Mg(101̄0) covered by cubic La(100) by r2SCAN+rVV10 → work of separation W_sep 1.45 J m-2, d_min (film–substrate) 3.27 Å, ΔΦ (La relative to Mg) -0.772 eV
monoclinic Bi2 In3 Sr2(100) slab (space group C2/m), 16.8 Å film by r²SCAN → computed bandgap 0.00 eV
tetragonal Au1 C1 Ru1 Y2 (space group P4/mmm) by r²SCAN → interband ε_2 at 0.5 eV 35, interband ε_2 at 0.75 eV 24, interband ε_2 at 1 eV 17, interband ε_2 at 1.25 eV 18, interband ε_2 at 1.5 eV 16, interband ε_2 at 2 eV 13
RhRuS4 (space group P21/c), (100) surface, ending in S over Rh by r²SCAN → work function 4.71 eV
monoclinic Hf1 Se4 Ta2 (space group C2/m) by GGA-PBEsol → a 14.17 Å, unit-cell edge length b 3.410 Å, lattice constant c 6.308 Å, mass density 10.20 g cm⁻³, avg. NN distance r_NN 2.613 Å, conventional-cell β 113.8 deg
orthorhombic Pd3 Se8 Ta2 (space group Pbam) by r²SCAN → computed bandgap 0.80 eV
monoclinic In1 Ir1 O4 (space group P2/c) by r²SCAN → V/N 11.8 Å³/atom
tetragonal antimony trifluoride (space group P42₁2), no spin by r²SCAN → mass density 3.34 g cm⁻³, cohesive energy of the solid 3.71 eV atom⁻¹; vs observed: SbF3 (Ama2): cohesive energy = 352 kcal/mol (298 K); SbF3 (orthorhombic, Ama2): density = 4.379 g/cm³ (294 K)
tetragonal F6 Nb1 V1 (space group I4/mmm) by GGA-PBEsol → bulk modulus B_0 98 GPa
orthorhombic Ca2 Mg1 Sb2 (space group Pnma) by r2SCAN+rVV10 → magnetic moment 0.00 μB/atom
2H-tungsten diselenide, P_Se-Nb_W by HSE06 → E_bind ((Nb_W–P_Se)[0] formed from Nb_W[−1] + P_Se[0] + h⁺, energy cost of separating the pair) 0.02 eV, E_bind ((Nb_W–P_Se)[−1] formed from Nb_W[−1] + P_Se[0], energy cost of separating the pair) -0.16 eV, E_bind ((Nb_W–P_Se)[−2] formed from Nb_W[−1] + P_Se[−1], energy cost of separating the pair) -0.65 eV
Ti2Ni4InGa (space group P4/mmm) by AM05 → V/N 13.2 Å³/atom
ordered W₀.₇₅Mo₀.₂₅STe, atomically thin sheet by GGA-PBEsol → E_vac − E_CBM 3.71 eV
tetragonal Ce2 Pt3 Si4 Zn1 (space group P4̄m2) by r²SCAN → minimum platinum–silicon bond distance d_min 2.43 Å, minimum zinc–silicon bond distance d_min 2.51 Å, minimum cerium–silicon bond distance d_min 3.22 Å
tetragonal Ir1 Rh1 Sn1 Zr1 (space group I4̄m2), 193Ir Mössbauer spectroscopy by r²SCAN → Ir Mössbauer isomer shift with respect to iridium metal -0.24 mm/s
TiC(100) contact on SrZrN₂(101̄4) by r2SCAN+rVV10 with HSE06 band edges (remark: this method failed a lab check: a barrier's change between two metals on one substrate) → electron barrier height 0.561 eV, hole barrier height 0.586 eV
Ta₆Co₇ μ phase by r²SCAN → relative change in magnetic moment per unit volumetric strain, (dM/M)/(dV/V) 4.23, bulk modulus B 242 GPa
Ca6ZrSe8 (space group Fm-3m) by r2SCAN+rVV10 → V/N 26.8 Å³/atom
triclinic Ba2 O18 Pt7 (space group P1̄) by r²SCAN → Ba-site V_zz 3.99 ×10²¹ V/m², η_Q(Ba) 0.56, magnitude of the Ba quadrupole coupling constant 22.8 MHz, highest nuclear quadrupole resonance frequency of barium 12.0 MHz
cubic Fe1 Hf1 Mn1 Nb1 (space group F4̄3m) by r²SCAN → Fermi-level DOS projected onto Hf 5d orbitals (per eV per Hf atom) 0.14, Fermi-level DOS projected onto Nb 4d orbitals (per eV per Nb atom) 0.25, Fermi-level DOS projected onto Mn 3d orbitals (per eV per Mn atom) 0.34, Fermi-level DOS projected onto Fe 3d orbitals (per eV per Fe atom) 0.46
orthorhombic B2 Dy1 Os1 (space group Pnma) by r²SCAN → T_c (μ* = 0.10, no 4f moments) 5.6 K, T_c (μ* = 0.16, no 4f moments) 2.4 K
tetragonal Co1 Pd2 Ti3 (space group P4/mmm) by r2SCAN + SOC → magnetic anisotropy energy density -0.11 MJ/m³, magneto-crystalline anisotropy energy E_MCA -0.030 meV per magnetic atom, μ₀M_spin 0.26 T
rhombohedral nickel monoaluminide (space group R3̄m) by r²SCAN → formation energy per atom -0.42 eV atom⁻¹; vs observed: NiAl (β′, Pm-3m): formation enthalpy = -118 kJ/mol, or -0.611 eV/atom (298 K)
CoNi2Al (space group R-3m), on the lattice of CoNi2Cu by r²SCAN → DOS within ~0.2 eV of E_F 0.767 states/eV per atom, average Fermi velocity 3.600 10⁵ m/s, spin polarisation of the electronic states near the Fermi level -60.16 %, max. atomic spin moment m_s 1.960 μB
rhombohedral Bi2 Ge3 Se2 Te4 (space group R3m) by r2SCAN+rVV10 → mass density 6.868 g cm⁻³, avg. NN distance r_NN 2.870 Å, a 4.152 Å, lattice constant c 63.35 Å, average Bi-site bond length (6 nearest neighbors) 3.131 Å
RbCaNdCl6 (space group P-31c) by r2SCAN+rVV10 shifted to the HSE06 gap (remark: 4f levels left out) → direct absorption onset at α = 1 μm⁻¹ 6.63 eV, computed absorption onset relative to the band gap 0.03 eV, direct absorption onset at α = 10 μm⁻¹ 6.71 eV, α_direct at λ = 589 nm 0.00 per μm, ideal solar conversion efficiency of a 0.5 micron thick PV cell without phonon-assisted absorption 0.0 %
rhombohedral Co4 Cu1(101̄1) slab (space group R3̄m), 8.5 Å film by GGA-PBEsol → DOS within ~0.2 eV of E_F 1.008 states/eV per atom, spin polarisation of the electronic states near the Fermi level -69.42 %, max. atomic spin moment m_s 1.882 μB
CdB3O3(OH)5·H2O (space group P-1) by r2SCAN+rVV10 → per-atom electron population of the occupied Cd(4d) states 10, centroid of the occupied Cd 4d PDOS (E_VBM = 0) -5.58 eV, per-atom electron population of the occupied H(1s) states 0.4, centroid of the occupied H 1s PDOS (E_VBM = 0) -6.50 eV, per-atom electron population of the occupied B(2p) states 1.1, centroid of the occupied B 2p PDOS (E_VBM = 0) -5.18 eV
Sc3Cu2Ge4 (space group C2/m) by r²SCAN → formation energy per atom -0.64 eV atom⁻¹
perovskite CaOsO₃ by r²SCAN → C11 317 GPa, C12 133 GPa, C13 202 GPa, C22 340 GPa, C23 107 GPa, C33 267 GPa
triclinic C₁₈H₉F₄NO₂ (space group P1̄) by r2SCAN+rVV10 → E_above_hull 424 meV atom⁻¹, cohesive energy of the solid 5.33 eV atom⁻¹, mass density 1.68 g cm⁻³
tetragonal Mg2 N2 Zn1(110) slab (space group I4/mmm) by r²SCAN → surface energy σ 0.72 J m-2